{"compound": "La₂Te₂S", "space_group": "Cmc2₁, No. 36", "system": "mobile holes (h⁺)", "method": "r2SCAN + spin-orbit coupling", "Seebeck coefficient at 900 K (doping 1e+18 per cm³) [μV/K]": 730, "Seebeck coefficient at 900 K (doping 1e+19 per cm³) [μV/K]": 536, "Seebeck coefficient at 900 K (doping 1e+20 per cm³) [μV/K]": 340, "Seebeck coefficient at 900 K (doping 1e+21 per cm³) [μV/K]": 158}
{"compound": "BaP8", "space_group": "P-1", "system": "holes", "method": "r2SCAN + spin-orbit coupling", "remark": "The undoped crystal's own electrons and holes change the coefficient by 10 μV/K or more up to 10¹⁸ per cm³ at 900 K, and the second set's often at heavier doping and lower temperature too. Those values hang on the gap, and on giving electrons and holes the same relaxation time. r2SCAN usually makes a gap too narrow. HSE06 gives these bands a gap of 1.44 eV", "Seebeck coefficient at 900 K (doping 1e+18 per cm³) [μV/K]": 467, "Seebeck coefficient at 900 K (doping 1e+19 per cm³) [μV/K]": 474, "Seebeck coefficient at 900 K (doping 1e+20 per cm³) [μV/K]": 279, "Seebeck coefficient at 900 K (doping 1e+21 per cm³) [μV/K]": 88}
{"compound": "Rb₂KRhF₆", "space_group": "Fm3̄m, No. 225", "system": "conduction electrons", "method": "r2SCAN + spin-orbit coupling", "Seebeck coefficient at 900 K (doping 1e+18 per cm³) [μV/K]": -825, "Seebeck coefficient at 900 K (doping 1e+19 per cm³) [μV/K]": -626, "Seebeck coefficient at 900 K (doping 1e+20 per cm³) [μV/K]": -428, "Seebeck coefficient at 900 K (doping 1e+21 per cm³) [μV/K]": -228}
{"compound": "orthorhombic barium metaplumbate", "system": "conduction electrons", "method": "HSE06 + spin-orbit coupling", "Seebeck coefficient at 900 K (doping 1e+19 per cm³) [μV/K]": -210, "Seebeck coefficient at 900 K (doping 1e+20 per cm³) [μV/K]": -123}
{"compound": "ZnIn₃AsSe₄", "space_group": "P1, No. 1", "system": "conduction electrons", "method": "HSE06 + spin-orbit coupling", "Seebeck coefficient at 900 K (doping 1e+18 per cm³) [μV/K]": -382, "Seebeck coefficient at 900 K (doping 1e+19 per cm³) [μV/K]": -196, "Seebeck coefficient at 900 K (doping 1e+20 per cm³) [μV/K]": -69}
{"compound": "fluorite-type SrCl2", "space_group": "Fm-3m", "system": "electrons", "method": "HSE06 + spin-orbit coupling", "Seebeck coefficient at 900 K (doping 1e+18 per cm³) [μV/K]": -639, "Seebeck coefficient at 900 K (doping 1e+19 per cm³) [μV/K]": -444, "Seebeck coefficient at 900 K (doping 1e+20 per cm³) [μV/K]": -266, "Seebeck coefficient at 900 K (doping 1e+21 per cm³) [μV/K]": -123}
{"compound": "HgCdTe₂", "space_group": "P4̄m2, No. 115", "system": "mobile holes (h⁺)", "method": "HSE06 + spin-orbit coupling", "Seebeck coefficient at 900 K (doping 1e+18 per cm³) [μV/K]": -16, "Seebeck coefficient at 900 K (doping 1e+19 per cm³) [μV/K]": 371, "Seebeck coefficient at 900 K (doping 1e+20 per cm³) [μV/K]": 210, "Seebeck coefficient at 900 K (doping 1e+21 per cm³) [μV/K]": 81}
{"compound": "mercury(II) iodide nitrate (Hg(NO₃)I)", "space_group": "Pnma, No. 62", "system": "conduction electrons", "method": "HSE06 + spin-orbit coupling", "Seebeck coefficient at 900 K (doping 1e+18 per cm³) [μV/K]": -711, "Seebeck coefficient at 900 K (doping 1e+19 per cm³) [μV/K]": -513, "Seebeck coefficient at 900 K (doping 1e+20 per cm³) [μV/K]": -315, "Seebeck coefficient at 900 K (doping 1e+21 per cm³) [μV/K]": -122}
{"compound": "Ca₅Ge₃", "space_group": "I4/mcm, No. 140", "system": "conduction electrons", "method": "r2SCAN + spin-orbit coupling", "remark": "The undoped crystal's own electrons and holes change the coefficient by 10 μV/K or more up to 10²⁰ per cm³ at 300 K, up to 10²⁰ at 600 K and up to 10²⁰ at 900 K, and the second set's often at heavier doping and lower temperature too. Those values hang on the overlap, and on giving electrons and holes the same relaxation time. r2SCAN can close a real gap. HSE06 gives these bands no gap", "Seebeck coefficient at 900 K (doping 1e+18 per cm³) [μV/K]": -45, "Seebeck coefficient at 900 K (doping 1e+19 per cm³) [μV/K]": -46, "Seebeck coefficient at 900 K (doping 1e+20 per cm³) [μV/K]": -50, "Seebeck coefficient at 900 K (doping 1e+21 per cm³) [μV/K]": -63}
{"compound": "rock salt germanium selenide", "space_group": "Fm3̄m, No. 225", "system": "mobile holes (h⁺)", "method": "HSE06 + spin-orbit coupling", "Seebeck coefficient at 900 K (doping 1e+18 per cm³) [μV/K]": 73, "Seebeck coefficient at 900 K (doping 1e+19 per cm³) [μV/K]": 151, "Seebeck coefficient at 900 K (doping 1e+20 per cm³) [μV/K]": 145}
{"compound": "tetragonal CaTiO3", "space_group": "I4/mcm", "system": "holes", "method": "r2SCAN + spin-orbit coupling", "Seebeck coefficient at 900 K (doping 1e+18 per cm³) [μV/K]": 862, "Seebeck coefficient at 900 K (doping 1e+19 per cm³) [μV/K]": 664, "Seebeck coefficient at 900 K (doping 1e+20 per cm³) [μV/K]": 466, "Seebeck coefficient at 900 K (doping 1e+21 per cm³) [μV/K]": 270}
{"compound": "Ca2MgMoN4", "space_group": "Pmn21", "system": "electrons", "method": "r2SCAN + spin-orbit coupling", "Seebeck coefficient at 900 K (doping 1e+18 per cm³) [μV/K]": -762, "Seebeck coefficient at 900 K (doping 1e+19 per cm³) [μV/K]": -563, "Seebeck coefficient at 900 K (doping 1e+20 per cm³) [μV/K]": -365, "Seebeck coefficient at 900 K (doping 1e+21 per cm³) [μV/K]": -173}
{"compound": "Na₃BiO₃", "space_group": "I4̄3m, No. 217", "system": "conduction electrons", "method": "HSE06 + spin-orbit coupling", "remark": "The electrons are so heavy that they may hop rather than move in bands, which the calculation assumes", "Seebeck coefficient at 900 K (doping 1e+18 per cm³) [μV/K]": -766, "Seebeck coefficient at 900 K (doping 1e+19 per cm³) [μV/K]": -568, "Seebeck coefficient at 900 K (doping 1e+20 per cm³) [μV/K]": -369, "Seebeck coefficient at 900 K (doping 1e+21 per cm³) [μV/K]": -166}
{"compound": "C₈H₇CuO₂S", "space_group": "Pc, No. 7", "system": "conduction electrons", "method": "r2SCAN + spin-orbit coupling", "remark": "The undoped crystal's own electrons and holes change the coefficient by 10 μV/K or more up to 10¹⁸ per cm³ at 900 K, and the second set's often at heavier doping and lower temperature too. Those values hang on the gap, and on giving electrons and holes the same relaxation time. r2SCAN usually makes a gap too narrow. HSE06 gives these bands a gap of 2.22 eV", "Seebeck coefficient at 900 K (doping 1e+18 per cm³) [μV/K]": -655, "Seebeck coefficient at 900 K (doping 1e+19 per cm³) [μV/K]": -467, "Seebeck coefficient at 900 K (doping 1e+20 per cm³) [μV/K]": -274, "Seebeck coefficient at 900 K (doping 1e+21 per cm³) [μV/K]": -115}
{"compound": "Sr3B2N4", "space_group": "Pm-3m", "system": "electrons", "method": "r2SCAN + spin-orbit coupling", "Seebeck coefficient at 900 K (doping 1e+18 per cm³) [μV/K]": -518, "Seebeck coefficient at 900 K (doping 1e+19 per cm³) [μV/K]": -322, "Seebeck coefficient at 900 K (doping 1e+20 per cm³) [μV/K]": -144}
{"compound": "ZrOTe", "space_group": "P4/nmm, No. 129", "system": "mobile holes (h⁺)", "method": "HSE06 + spin-orbit coupling", "Seebeck coefficient at 900 K (doping 1e+18 per cm³) [μV/K]": 588, "Seebeck coefficient at 900 K (doping 1e+19 per cm³) [μV/K]": 457, "Seebeck coefficient at 900 K (doping 1e+20 per cm³) [μV/K]": 276, "Seebeck coefficient at 900 K (doping 1e+21 per cm³) [μV/K]": 130}